Calculated properties

| compound | symmetry | case | method | remark | result |
|---|---|---|---|---|---|
| LiNbF6 (lithium hexafluoroniobate) | R-3, #148 | valence-band holes | HSE06 with spin–orbit coupling | The holes are so heavy that they may hop rather than move in bands, which the calculation assumes | Seebeck coefficient S at T = 600 K and doping concentration 1e+18 cm⁻³ 920 μV/K; Seebeck coefficient S at T = 600 K and doping concentration 1e+19 cm⁻³ 722 μV/K; Seebeck coefficient S at T = 600 K and doping concentration 1e+20 cm⁻³ 524 μV/K; Seebeck coefficient S at T = 600 K and doping concentration 1e+21 cm⁻³ 325 μV/K |
| Ta2IrPd | P4/mmm, #123 | - | r2SCAN meta-GGA | - | interband contribution to ε_2 at 3 eV 16; interband contribution to ε_2 at 5 eV 12 |
| Na2UPuTe4 | P2/m, #10 | - | HSE06 hybrid DFT | - | calculated min. direct gap 0.69 eV |
| CsGaVF6 | P312, #149 | - | r2SCAN+U | - | atomic volume 18.1 Å³ per atom |
| Tl2AuBr5 | C2/m, #12 | - | r2SCAN+rVV10 | - | m_e* (DOS) 1.1 mₑ; effective density of states at the conduction band edge at 300 K 3e+19 cm^-3; splitting between the lowest and second-lowest conduction bands 2.89 eV; effective mass of a hole (m*_h) 1.5 mₑ; density-of-states mass m_d* for holes 3.1 mₑ; N_V (300 K) 1.4e+20 cm^-3 |
| In2AlN3 | Cm, #8 | - | MACE-MPA-0 (machine-learned potential) | - | atomic volume 14.1 Å³ per atom |
| R3m NiS(11-20) on P42/mnm MgF2(100), fit 2 | - | - | r2SCAN+rVV10 | this method failed a lab check: work of separation | separation work 0.232 J m-2 |
| N substituting for C at the TiC(111)/4H-SiC(0001) interface | - | 3.05×10¹⁴ per cm² | r2SCAN meta-GGA | the reference site may not be converged; a lone dopant may differ; an idealized interface; this method failed its lab check on Si and Ge | interface segregation energy relative to bulk 4H-SiC -2.26 eV; segregation energy from bulk TiC 0.20 eV; E_seg(from bulk 4H-SiC) − E_seg(from bulk TiC) -2.46 eV |
| Sr2MnSnO6 | I4/m, #87 | - | LDA+U | - | total magnetic moment per atom 0.30 Bohr magnetons per atom |
| Y2BiO2(103) covered by Zn(0001) | - | - | r2SCAN+rVV10 | - | separation work 0.952 J m-2; smallest cross-interface atomic separation 2.13 Å; work function of Zn minus that of Y2BiO2 0.410 eV |
| CaCr2Al20 | Fd-3m, #227 | - | r2SCAN meta-GGA | - | √⟨u²⟩ per Cartesian component for Ca at 298 K 0.083 Å; √⟨u²⟩ per Cartesian component for Cr at 298 K 0.067 Å; √⟨u²⟩ per Cartesian component for Al at 298 K 0.092 Å |
| CoRuZrSi2 | F222, #22 | - | r2SCAN+rVV10 | doubtful: it includes the strain energy of another functional's geometry | ΔH_f -0.79 eV/atom |
| Co2Al5 | P63/mmc, #194 | - | r2SCAN meta-GGA | - | wavelength of the reflectance dip 420 nm; reflectance at the dip 45 % |
| NiPdAl | P4/nmm, #129 | - | r2SCAN meta-GGA | - | 3d orbital population per Ni atom (occupied states) 8.9; occupied Ni 3d band center relative to the Fermi level -1.61 eV; 4d orbital population per Pd atom (occupied states) 9.4; occupied Pd 4d band center relative to the Fermi level -3.35 eV; 3p orbital population per Al atom (occupied states) 2.2; occupied Al 3p band center relative to the Fermi level -3.64 eV |
| BaCuV2O7 | Pnma | - | HSE06 hybrid DFT | - | electronic part of the relative permittivity (ε_el) 3.76; refractive index 1.94; refractive index anisotropy (Δn) 0.111; normal-incidence reflectivity from ε_∞ 0.102; electronic polarizability 17.7 Å³ per formula unit |
| LiMnCrO4 | P3121, #152 | - | r2SCAN+U | - | atomic volume 9.8 Å³ per atom |
| Bi2SiO5 (bismuth metasilicate) | Cmc21, #36 | at 300 K | r2SCAN meta-GGA | - | median group speed of heat-carrying modes in the direction of poorest heat conduction 1.3 km/s; median τ of heat-carrying phonons along the direction of lowest κ 7.0 ps |
| ErBi | Fm-3m | electrons | HSE06 hybrid DFT | - | Seebeck coefficient S at T = 900 K and doping concentration 1e+18 cm⁻³ -14 μV/K; Seebeck coefficient S at T = 900 K and doping concentration 1e+19 cm⁻³ -14 μV/K; Seebeck coefficient S at T = 900 K and doping concentration 1e+20 cm⁻³ -16 μV/K; Seebeck coefficient S at T = 900 K and doping concentration 1e+21 cm⁻³ -25 μV/K |
| ordered In0.5Ga0.5Bi | I-42d, #122 | - | HSE06 hybrid DFT | - | calculated E_g^SOC 0.00 eV |
| Zr3Pt2CuPb3 | P3m1, #156 | - | a learned potential, on a structure that the potential relaxed and DFT didn't | - | volume after relaxation with a machine-learning interatomic potential instead of DFT 21.38 Å³ per atom; MLFF formation energy E_form of the MLFF-optimised structure without DFT re-optimisation -0.536 eV/atom; ΔE_MLIP vs. competing phases (MLIP-relaxed, not DFT-relaxed) 71 meV per atom |
| TiNiSi(10-10) slab | P-62m, #189 | - | r2SCAN meta-GGA | - | specific surface energy 2.51 J m-2 |
| Ba5Si | C2/m, #12 | - | r2SCAN meta-GGA | - | single-crystal elastic constant C44 6.1 GPa; single-crystal elastic constant C55 5.5 GPa; single-crystal elastic constant C66 6.5 GPa; single-crystal elastic constant C15 1.8 GPa; single-crystal elastic constant C25 -2.0 GPa; single-crystal elastic constant C35 -0.9 GPa |
| ordered HfIn0.8Al0.2 | P4/mmm, #123 | - | r2SCAN meta-GGA | - | absorption cross section per unit volume of a small sphere in water from 400 to 700 nm 14 μm²/μm³; absorption cross section per unit volume of a small sphere in water from 700 to 1350 nm 6.9 μm²/μm³ |
| WAs2Te2 | P3m1 | - | HSE06 hybrid DFT | - | calculated min. direct gap 1.38 eV |
| BaGaF5 | P212121 | - | GW (G0W0 from r2SCAN) | - | calculated energy gap 10.77 eV |
| Y2AsSe | R-3m, #166 | - | r2SCAN meta-GGA | - | L* 49; colour parameter a* -9; color parameter b* -15; C*_ab 17 |
| KMgP | P4/nmm, #129 | at 300 K | r2SCAN meta-GGA | - | median phonon mean free path for heat conduction 23 nm; median group velocity v_g of the heat carriers 2.9 km/s; κ-weighted median phonon relaxation time 6.8 ps |
| Zr4GaGe7 | I-4m2, #119 | - | r2SCAN meta-GGA | - | principal component of the electric field gradient at the gallium site -5.64 ×10²¹ V/m²; asymmetry parameter of the electric field gradient at Ga 0.00; Ga quadrupolar coupling constant C_Q (absolute value) 23.3 MHz; highest ν_NQR(Ga) 11.7 MHz |
| Ti(0001) on niobium monoxide-type NbO(110) | - | - | r2SCAN+rVV10 | - | film–substrate separation 1.50 Å |
| LiI (lithium iodide) | P-3m1, #164 | - | rVV10 | - | lowest zone-centre optic mode frequency (negative when imaginary) 45.42 cm^-1 |
| Pd11Se10 | P4/mmm, #123 | - | DFT (PBEsol) | - | density 8.40 g/cm^3; formation energy with respect to competing phases 28 meV per atom; electronic density of states at the Fermi level N(E_F) 0.54 per eV per atom |
| ordered Ge0.4375Si0.5625 | P1, #1 | - | r2SCAN with spin–orbit coupling | The undoped crystal's own electrons and holes change the coefficient by 10 μV/K or more up to 10¹⁹ per cm³ at 900 K, and the second set's often at heavier doping and lower temperature too. Those values hang on the gap, and on giving electrons and holes the same relaxation time. r2SCAN usually makes a gap too narrow. HSE06 gives these bands a gap of 1.00 eV | intrinsic S(600 K) along the σ_max axis 11 μV/K; intrinsic S(900 K) along the σ_max axis 27 μV/K; undoped Seebeck coefficient along the second-best conducting direction at 600 K 17 μV/K; undoped Seebeck coefficient along the second-best conducting direction at 900 K 38 μV/K; Seebeck coefficient S of the undoped material at 600 K along the principal axis of lowest conductivity 55 μV/K; Seebeck coefficient S of the undoped material at 900 K along the principal axis of lowest conductivity 48 μV/K |